[LDA] AgAuCu2 (space group P4/mmm) (remark: doubtful: it relaxed to a cell whose proportions differ from the given one's by over 8%): average DOS within approximately ±0.2 eV of the Fermi level = 0.249 states/eV per atom, Fermi-surface average of vF = 10.72 10⁵ m/s
[r²SCAN] NPtTi3 (space group Cmcm): Drude plasma frequency = 3.22 eV, vF,rms = 2.83 ×10⁵ m/s, ρλ = 14.7 ×10⁻¹⁶ Ω m², smallest principal plasma frequency = 2.33 eV, maximum plasma frequency = 3.82 eV, ρ × λ (best axis) = 11.7 ×10⁻¹⁶ Ω m²
[PBEsol] AsBa3Be3H3P2 (space group R3): lowest Γ-point phonon frequency excluding acoustic modes (imaginary reported as negative) = 85.98 cm^-1, one-third of the trace of the high-frequency dielectric tensor = 9.537, long-wavelength index of refraction (isotropic average) = 3.088, optical birefringence (extraordinary minus ordinary) = -0.137
[r²SCAN] GaIn4Pb5 (space group P4/m): volume = 28.2 Å3/atom
[r2SCAN+U] rock salt MnO, at 300 K: κL = 14 W/m·K, isotope-pure lattice thermal conductivity (LTC) = 14 W/m·K, lattice thermal conductivity at a crystallite size of 100 nm = 8.2 W/m·K, phonon thermal diffusivity = 4.4 mm²/s, ρc_v = 3.26 MJ/(m³ K), heat-capacity-weighted anharmonic linewidth (% of frequency) = 4.2 [experiment: thermal conductivity = 0.1 W/(cm K) (single crystal, 310 K, Verneuil-grown, unannealed)]
[r2SCAN+U] BaCoO8P2 (space group R-3), at 600 K: phonon frequency at 50% of cumulative κ_lat (grain size 100 nm) = 94 cm^-1, phonon frequency at 90% of cumulative κ_lat (grain size 100 nm) = 377 cm^-1
[r2SCAN+U] VSb2O5 (space group Pnma), at 600 K: median heat-carrier speed in the most thermally conductive direction = 1.9 km/s, median phonon scattering time for heat-carrying modes in the direction of best heat conduction = 2.4 ps
[r²SCAN] Nb2PtRh (space group P4/mmm): mean ε2 over 800–2500 nm (interband only, no Drude term) = 22
[r²SCAN] double perovskite BiLuO6Sr2: bulk modulus = 135 GPa
[HSE06] HgAl2Te4 (space group I-4): high-frequency relative permittivity = 7.93, refr. index = 2.82, optical anisotropy Δn = 0.053, sub-gap reflectivity R = 0.226, optical polarizability = 37.5 Å³ per formula unit
[HSE06] Br6LaRbSr (space group P-31c): theoretical band gap = 5.73 eV
[r²SCAN] AsBiHfZr (space group P-6m2): Im ε_inter at ħω = 0.5 eV = 57, Im ε_inter at ħω = 0.75 eV = 41, Im ε_inter at ħω = 1 eV = 33, Im ε_inter at ħω = 1.25 eV = 28, Im ε_inter at ħω = 1.5 eV = 20, Im ε_inter at ħω = 2 eV = 16
[r²SCAN] IrO4Sr2 (space group P-62m): heat of formation = -2.12 eV atom⁻¹
[r²SCAN] CaZrIr2 (space group P4/mmm): cell parameter a = 3.239 Å, cell length c = 7.175 Å, calculated density = 11.38 g/cm3, average nearest-neighbor distance = 2.844 Å, shortest interatomic contact = 2.773 Å
[r²SCAN] B2Ca2O5 (space group P2_1/c): rms displacement of Ca along the a axis at 298 K = 0.083 Å, rms displacement u_rms of Ca along [010] at T = 298 K = 0.085 Å, rms displacement of Ca along c at 298 K = 0.082 Å, rms displacement of B along the a axis at 298 K = 0.088 Å, rms displacement u_rms of B along [010] at T = 298 K = 0.077 Å, rms displacement of B along c at 298 K = 0.078 Å
[PBEsol] Ag2Cs2HfSSe3 (space group P1): arithmetic mean of the Voigt and Reuss shear moduli = 14.02 GPa, polycrystalline Young's modulus (Hill) = 35.37 GPa, highest Gamma-point phonon wavenumber of the calculated cell = 349.2 cm^-1, Cs2Ag2HfSe4–Cs2Ag2HfS4 mixing energy (C222 endmembers as reference) = 0.653 meV per atom, ν_VRH = 0.262, polycrystalline longitudinal elastic wave velocity vl = 2.747 km/s